Computed values

crystal	space group	system	functional	remark	result	experimental value
cubic BiIrSe	P213	+1.6% uniaxial strain along [111]	GLLB-SC	-	orientationally averaged effective hole mass (harmonic average) 0.302 m_0	-
monoclinic C12H12S4	P21/c	at 2 GPa	TASK	-	orientationally averaged effective hole mass (harmonic average) 0.743 m_0	-
monoclinic CrScNa2O4	P2/m	-	r2SCAN	-	orientationally averaged effective hole mass (harmonic average) 2.512 m_0; largest local spin magnetic moment μ_spin 2.865 μ_B	-
trigonal ZrP2O6H2	P-3m1	-1.6% biaxial strain in the (0001) plane	LDA	doubtful	orientationally averaged effective hole mass (harmonic average) 1.804 m_0	-
cubic ordered Cs0.75Rb0.25I	Im-3m	-	PBEsol	-	orientationally averaged effective hole mass (harmonic average) 1.017 m_0; Voigt–Reuss–Hill shear modulus 7.91 GPa; Young's modulus E in the Hill approximation 19.72 GPa; stiffness matrix element C11 25.84 GPa; stiffness matrix element C12 6.56 GPa	-
triclinic C4H8N10O8	P-1	at 2 GPa	LDA	doubtful	orientationally averaged effective hole mass (harmonic average) 4.270 m_0	-
PbCdSe2	R3m	-	SCAN	-	orientationally averaged effective hole mass (harmonic average) 0.701 m_0	-
rhombohedral GaInS3	R3m	-	optB88-vdW	doubtful: the gap is so narrow that the bands may be inverted	orientationally averaged effective hole mass (harmonic average) 0.778 m_0	-
monoclinic La2SiO5	C2/c	-	r2SCAN	-	orientationally averaged effective hole mass (harmonic average) 2.154 m_0	-
triclinic AlGaInBAsN3	P1	-	r2SCAN	doubtful	orientationally averaged effective hole mass (harmonic average) 0.656 m_0	-
CuZnHgBS4	I-4	-	BEEF-vdW	-	orientationally averaged effective hole mass (harmonic average) 0.680 m_0; maximum zone-centre vibrational frequency of the computational cell 602.7 cm⁻¹	-
orthorhombic Cu2SrSiTe4	I222	-	TASK	doubtful: the gap is so narrow that the bands may be inverted	orientationally averaged effective hole mass (harmonic average) 0.343 m_0	-
triclinic AlScMnS2Se2	P1	-	LDA	doubtful	orientationally averaged effective hole mass (harmonic average) 2.013 m_0	-
monoclinic ordered PbSe0.8Te0.2	C2/m	-	BLYP	doubtful	orientationally averaged effective hole mass (harmonic average) 0.177 m_0	-
monoclinic Cd2Mg2STe3	Cm	-	r2SCAN+D3(BJ)-ATM	-	orientationally averaged effective hole mass (harmonic average) 0.381 m_0	-
trigonal HfHgN2	P3m1	-	SCAN+rVV10	-	orientationally averaged effective hole mass (harmonic average) 0.269 m_0	-
monoclinic Sc2C3N6	C2/m	-	PBEsol	-	orientationally averaged effective hole mass (harmonic average) 1.118 m_0; Voigt–Reuss–Hill shear modulus 57.35 GPa; Young's modulus E in the Hill approximation 149.3 GPa; maximum zone-centre vibrational frequency of the computational cell 2105 cm⁻¹; Voigt-Reuss-Hill Poisson ratio ν_VRH 0.301; longitudinal sound velocity vl (polycrystalline) 8.267 km/s	-
tetragonal Zn2MgBeS4	P-42m	-	r2SCAN+D4	-	orientationally averaged effective hole mass (harmonic average) 0.555 m_0; maximum zone-centre vibrational frequency of the computational cell 491.1 cm⁻¹; mixing energy relative to BeZn3S4 and BeMg3S4 in the P-43m structure 9.018 meV/atom	-
monoclinic C4H5N2O3P	P21/c	at 4 GPa	r2SCAN+D3(BJ)	doubtful	orientationally averaged effective hole mass (harmonic average) 2.480 m_0	-
monoclinic C5FeSe5	C2/c	+2% biaxial strain in the (100) plane	rVV10	-	orientationally averaged effective hole mass (harmonic average) 1.138 m_0; energy relative to the unstrained structure 0.868 meV/atom; mean in-plane stress σ∥ (positive = tensile) 0.280 GPa	-
rhombohedral AlZn3ScO6	R3m	at 3 GPa	PBEsol	-	orientationally averaged effective hole mass (harmonic average) 1.102 m_0	-
monoclinic HfSn2SiO8	C2/m	-	PBEsol	-	orientationally averaged effective hole mass (harmonic average) 1.665 m_0; Voigt–Reuss–Hill shear modulus 107.4 GPa; Young's modulus E in the Hill approximation 276.3 GPa; Voigt-Reuss-Hill Poisson ratio ν_VRH 0.286; longitudinal sound velocity vl (polycrystalline) 7.069 km/s	-
cubic SnRhHfLi	F-43m	-	PBEsol	doubtful	orientationally averaged effective hole mass (harmonic average) 0.639 m_0	-
monoclinic LaNa2SbTe3S	Pm	-	AM05	-	orientationally averaged effective hole mass (harmonic average) 0.504 m_0	-
monoclinic InTl2Sc3Se6	C2/m	-	MS0	-	orientationally averaged effective hole mass (harmonic average) 0.235 m_0	-
AuInGeSe2S2	C2	-	mTASK	doubtful	orientationally averaged effective hole mass (harmonic average) 1.504 m_0	-
orthorhombic ordered Ba0.5Sr0.5O2	Pmmn	2 + 2 superlattice	r2SCAN+D3(BJ)-ATM	-	orientationally averaged effective hole mass (harmonic average) 1.083 m_0	-
rhombohedral Al4C3	R-3m	-	mBJ	-	orientationally averaged effective hole mass (harmonic average) 0.782 m_0	-
chalcopyrite ZnSiP2	-	-1.6% biaxial strain in the (001) plane	TASK	-	orientationally averaged effective hole mass (harmonic average) 0.300 m_0	unstrained ZnSiP2 (I-42d): hole mass = 0.4 m_e
tetragonal CuLa2LiO2S2	P-4m2	-	LDA	-	orientationally averaged effective hole mass (harmonic average) 0.709 m_0	-
trigonal Na3IF2	P-3m1	-	LDA	doubtful	orientationally averaged effective hole mass (harmonic average) 0.472 m_0	-
tetragonal InAuTe2	I-42m	-	LDA	-	orientationally averaged effective hole mass (harmonic average) 0.437 m_0	-